Simulation summary

compound  space group  functional  result
intermetallic Y3ScAu4  #123  PET-OMat-S (machine-learned potential)  conventional cell volume (Z = 1) 179.6 Å³
Li2W2P3Cl  #166  DFT-r2SCAN  unit cell volume (hexagonal axes) 368.2 Å³; number of atoms in the cell 24
intermetallic FeCo5  #65  DFT-r2SCAN  unit cell volume (Z = 2) 133.3 Å³
intermetallic Hf5ZrAuSn  #25  PET-OMat-S (machine-learned potential)  volume of the unit cell (8 atoms) 169.1 Å³
beryllium scandium hafnium oxide Be3Sc2Hf3O12  #230  DFT-r2SCAN  cell volume V 1571 Å³; number of formula units Z 8
Ta2WN3  P-62c  DFT (LDA)  unit cell volume (12 atoms) 131.1 Å³; volume per atom 10.93 Å³
magnesium titanium vanadium nitride MgTi2VN4  #13  DFT-r2SCAN  volume of the conventional unit cell (16 atoms) 152.2 Å³
intermetallic BaAu2AlSn  #129  DFT-r2SCAN  cell volume V 244.8 Å³; number of atoms in the cell 10
titanium oxide Ti5O8  #12  DFT-r2SCAN  unit cell volume 275.3 Å³; number of atoms in the cell 26
hafnium zirconium vanadium nitride Hf2ZrVN4  #156  r2SCAN+SOC  volume of the unit cell 87.82 Å³; number of atoms in the cell 8
alpha-stannous sulfide  #62  DFT-PBE  volume of the conventional unit cell (8 atoms) 205.3 Å³
YMn2Si2  I4/mmm  DFT-r2SCAN  volume of the conventional unit cell (Z = 2) 158.0 Å³; volume per atom 15.80 Å³
HfCuSi2  P4/nmm  DFT-PBEsol  unit cell volume 118.3 Å³; number of atoms in the cell 8; volume per atom 14.78 Å³
cobalt iridium silicide Co4IrSi10  #12  DFT-r2SCAN  conventional cell volume 390.7 Å³; number of atoms in the cell 30; volume per atom 13.02 Å³
silver mercury selenide Ag2HgSe4  #88  r2SCAN+SOC  cell volume 661.9 Å³; number of formula units Z 4; volume per atom 23.64 Å³
scandium manganese silicide Sc3MnSi6  #63  DFT-PBE  volume of the unit cell 651.6 Å³; number of atoms in the cell 40
potassium barium gallium oxide KBaGaO3  #12  DFT-HSE06  unit cell volume 468.8 Å³; number of formula units Z 4; volume per atom 19.53 Å³
NbN (niobium(III) nitride)  #186  AM05  cell volume V (Z = 2) 52.24 Å³
intermetallic Cs3NaAu4  #59  DFT-r2SCAN  unit cell volume 635.7 Å³; number of formula units Z 2; volume per atom 39.73 Å³
BaMgO2  P3121  rigid-ion Morse (force field)  cell volume V 208.9 Å³; number of formula units Z 3
zinc-blende ZnSe  F-43m  CHGNet 0.3.0+D3(BJ) (machine-learned potential)  conventional cell volume 181.3 Å³; number of formula units Z 4; volume per atom 22.66 Å³
KAs2  C2/m  DFT-r2SCAN  unit cell volume (Z = 4) 350.3 Å³; volume per atom 29.19 Å³
intermetallic WAl  #129  DFT-r2SCAN  conventional cell volume 61.36 Å³; number of atoms in the cell 4
SrAgAuGe  I4/mmm  DFT-r2SCAN  unit cell volume 376.3 Å³; number of formula units Z 4; volume per atom 23.52 Å³